Simulation summary

BeZnGe2As4 in I-4 by HISS → cell volume V 333.6 Å³, number of atoms in the cell 16
Sr3Ca4Sn3N2 in Cmmm by r2SCAN meta-GGA → cell volume V 627.6 Å³, number of formula units Z 2
orthorhombic Sr5RuO8 in Pbam, no. 55 by DFT (PBEsol) → cell volume V (Z = 2) 419.7 Å³
orthorhombic Zr2Cu3Zn4 in Fmmm, no. 69 by r2SCAN meta-GGA → cell volume V (36 atoms) 540.4 Å³
trigonal InSiTe3 in P-31m, no. 162 by vdW-DF2 → cell volume V 358.6 Å³, number of formula units Z 2, volume per atom 35.86 Å³
tetragonal Hf2TaNi in P4/mmm, no. 123 by r2SCAN meta-GGA → cell volume V (Z = 1) 71.64 Å³
monoclinic SrLaYF8 in C2, no. 5 by PET-MAD-S 1.6+D3(BJ) (machine-learned potential) → cell volume V (Z = 2) 307.5 Å³
orthorhombic Rh5Ge3 in Pbam, no. 55 by MACE-MPA-0 (machine-learned potential) → cell volume V (Z = 2) 230.3 Å³
rhombohedral Sb2TeSeS in R3m, no. 160 by r²SCAN+rVV10 → cell volume V (hexagonal axes, 15 atoms) 419.8 Å³
tetragonal Tl2CdGeSe4 in I-42m, no. 121 by r²SCAN+rVV10+SOC → cell volume V (16 atoms) 428.8 Å³
rhombohedral BiSb7 in R3m, no. 160 by PET-OMAD-S (machine-learned potential) → cell volume V (hexagonal axes, Z = 3) 731.8 Å³, volume per atom 30.49 Å³
YSb3Te6 in R3m by r2SCAN meta-GGA → cell volume V (hexagonal axes, 30 atoms) 1030 Å³
SnSiC2 in P-4m2 by SCAN → cell volume V 51.67 Å³, number of formula units Z 1
monoclinic Fe2Pd8Ru in C2/m, no. 12 by MACE-MPA-0 (machine-learned potential) → cell volume V 325.2 Å³, number of atoms in the cell 22
tetragonal PdAu2Bi in P4/mmm, no. 123 by r2SCAN meta-GGA → cell volume V 78.84 Å³, number of atoms in the cell 4
tetragonal WAlGe in I4mm, no. 107 by SCAN → cell volume V 88.79 Å³, number of formula units Z 2
monoclinic Al2V2O7 in C2/c, no. 15 by r²SCAN+U → cell volume V (Z = 4) 502.0 Å³
chalcopyrite CdSiAs2 by r2SCAN meta-GGA → cell volume V (Z = 4) 383.0 Å³
monoclinic Ga3TiO6 in Cm, no. 8 by r²SCAN+U → cell volume V 425.2 Å³, number of atoms in the cell 40, volume per atom 10.63 Å³
BaSrZn2SiAl in P3m1 by vdW-DF2 → cell volume V 173.4 Å³, number of formula units Z 1
cubic Li2NiCuH6 in Fm-3m, no. 225 by r2SCAN meta-GGA → cell volume V 283.2 Å³, number of atoms in the cell 40
NbN in Fm-3m by vdW-DF2 → cell volume V 92.40 Å³, number of formula units Z 4, volume per atom 11.55 Å³
hexagonal SrLiP in P-6m2, no. 187 by DFT (PBEsol) → cell volume V (3 atoms) 65.39 Å³
orthorhombic V4Co4N in Imm2, no. 44 by DFT (PBEsol) → cell volume V (18 atoms) 193.6 Å³